Calculated properties

Hf4Fe2Al5 (P2/m) by DFT (r2SCAN) => net magnetic moment μ 0.14 μB/atom
ScFeCo2C (P4/mmm) by DFT (r2SCAN) => principal component of the electric field gradient at the cobalt site -3.50 ×10²¹ V/m², cobalt electric field gradient (EFG) asymmetry parameter 0.55, magnitude of CQ(Co) 35.5 MHz, highest Co NQR frequency 7.37 MHz, principal component of the electric field gradient at the carbon site 0.04 ×10²¹ V/m², carbon electric field gradient (EFG) asymmetry parameter 0.00
HgZn3SSe3 (Cm) by Stillinger-Weber (force field) => softest optical mode frequency at q = 0 (negative if unstable) 61.47 cm-1
K2Na2PoS (P4/nmm) by DFT-PBEsol => C33 33.11 GPa, C44 8.38 GPa, Hill-averaged Poisson ratio 0.289, aggregate compressional wave velocity VP 3.135 km/s, S-wave velocity of the polycrystalline material 1.707 km/s, Debye temperature derived from elastic moduli 180.7 K
La2Au4Zn3Sn (P-4m2) by DFT (r2SCAN) => La 5d PDOS at EF (states/eV/La atom) 1.13, La 4f PDOS at EF (states/eV/La atom) 0.11, Au 5d PDOS at EF (states/eV/Au atom) 0.070, Zn 3d PDOS at EF (states/eV/Zn atom) 0.008, Sn 5s PDOS at EF (states/eV/Sn atom) 0.025, Sn 5p PDOS at EF (states/eV/Sn atom) 0.33
Cu3Mn3O8 spinel (P4_332) by hybrid DFT (HSE06) => calculated bandgap energy 0.71 eV
Sr2AuGaN (P2_1/m) by DFT (r2SCAN) => mean ε2 over 800–2500 nm (interband only, no Drude term) 18
Mg2CdO3 (P-3m1) by hybrid DFT (HSE06) => electron complexity factor (HSE06) 1, HSE06 conduction-band effective mass in the light-mass direction 0.31 mₑ, me* (HSE06, heaviest direction) 0.34 mₑ, assured electron Fermi-surface complexity factor Nv*K* at the HSE06 level 1, assured electron density-of-states effective mass (HSE06) 0.33 mₑ, minimum vertical separation between the two lowest conduction bands near the CBM (HSE06, up to 5 eV) 3.82 eV
TlTiVF6 (C2/c) by r2SCAN+U => E_hull 38 meV/atom, mass density 4.46 g/cm³, SOC-corrected formation energy -3.025 eV atom⁻¹
KTl2InF6 (I4/m) by DFT (r2SCAN) => VB1–VB2 splitting 0.12 eV
indium(I) tetrafluoroborate (Pnma) by r2SCAN+rVV10 => heat of formation -2.74 eV atom⁻¹
CrPd14In (P4/mmm) by DFT (r2SCAN) => volume 15.1 Å³ per atom
Mg3ZnO4 (P-43m), at 8 GPa by PET-OMAD-S (machine-learned potential) => volume 11.3 Å³ per atom
Sn (100) deposited on PtSi (210) by r2SCAN+rVV10 => ideal work of separation 1.49 J/m^2, adhesion work (no more than twice the surface energy of the metal) 1.19 J/m^2, wetting angle θ 0 deg, equilibrium interface separation deq 1.97 Å
Y2C3N6 (C2/m) by DFT (r2SCAN) => volume 12.7 Å³ per atom
La2Pt3AuSb4 (P-4m2) by DFT (r2SCAN) => principal component of the electric field gradient at the lanthanum site 1.59 ×10²¹ V/m², lanthanum electric field gradient (EFG) asymmetry parameter 0.18, magnitude of CQ(La) 7.91 MHz, highest La NQR frequency 1.69 MHz
Mg3WN4 (Pmn2_1), lithium on the magnesium site, site 2a at 0 0.16 0 by r2SCAN with HSE06 band edges (remark: further charges may be stable) => zero-phonon transition energy for electron capture by the q = 0 defect 3.93 eV, E_rel (e⁻ capture at q = 0) 0.52 eV, average vibrational quantum for electron capture by a centre of charge 0 65 meV, HR factor S, lower limit (e⁻ capture, charge state 0) 8.1, classical barrier for electron capture by multiphonon emission at a center of charge 0 5.54 eV, vertical emission energy for radiative electron capture by the 0 state 3.41 eV
Ru2ZnP (Cmcm) by DFT (r2SCAN) => ωp 4.12 eV, rms band velocity at the Fermi level 4.53 ×10⁵ m/s, ρ0 × λ 14.3 ×10⁻¹⁶ Ω m², ωp,min 3.38 eV, highest plasma frequency ωp in any direction 5.10 eV, ρ0λ along the best axis 9.68 ×10⁻¹⁶ Ω m²
CeMgZn2 (Fm-3m) by DFT (r2SCAN) => ωp 4.51 eV, rms band velocity at the Fermi level 4.94 ×10⁵ m/s, ρ0 × λ 13.8 ×10⁻¹⁶ Ω m², transport spin polarization -36 %
Sc5Ni2Pd (I4/mcm) by DFT (r2SCAN) => Sc 3d PDOS at EF (states/eV/Sc atom) 1.00, Ni 3d PDOS at EF (states/eV/Ni atom) 0.23, Pd 4d PDOS at EF (states/eV/Pd atom) 0.14
CuAgIn2Sb2S8 (Imm2) by DFT-PBEsol => heat of formation -0.35 eV atom⁻¹
L10 iron palladium (P4/mmm), dilute Si dopant by DFT (r2SCAN) (remark: it replaces Fe; with a chemical potential of -0.02 eV for the replaced atom) => enthalpy of solution from the pure element -1.02 eV
BaSrCl4 (R-3m) by r2SCAN+rVV10 => E_hull 22 meV/atom, crystal binding energy relative to isolated atoms 4.53 eV atom⁻¹, mass density 3.37 g/cm³
V9Ir (C2/m) by DFT (r2SCAN) => spectral position of the reflectivity minimum 440 nm, reflectance at the local minimum of the reflection spectrum 53 %